Simulation summary

Calculations on Ga2Rh3Li (P-3m1, No. 164) with DFT-r2SCAN yield a unit-cell volume (6 atoms) of 78.18 Å³ and a volume per atom of 13.03 Å³. Calculations on Mg2SbN (R-3m, No. 166) with SCAN+rVV10 yield a cell volume V (hexagonal axes, 12 atoms) of 197.2 Å³. Calculations on HfVAu4 (P4/mmm) with PET-OMat-S (machine-learned potential) yield a unit-cell volume of 106.5 Å³ and a number of atoms in the cell of 6. With PET-OMat-S (machine-learned potential), we obtain for AuNiSr2N (P4/mmm, No. 123) a volume of the conventional unit cell (Z = 1) of 106.7 Å³ and a volume per atom of 21.34 Å³. With r2SCAN+rVV10, we obtain for CsCl-type TlI a volume of the conventional unit cell of 73.34 Å³ and a number of atoms in the cell of 2. With DFT-PBEsol, we obtain for FeRu2Ti3 (P4/mmm, No. 123) a volume of the conventional unit cell (Z = 1) of 81.73 Å³. With MACE-MPA-0 (machine-learned potential), we obtain for Nb4Li3NaN8 (R-3m, No. 166) a cell volume V (hexagonal axes) of 535.4 Å³ and a number of formula units Z of 3. Calculations on beta-Sn3N4 with PBEsol+D3 yield a unit cell volume of 235.4 Å³ and a number of atoms in the cell of 14.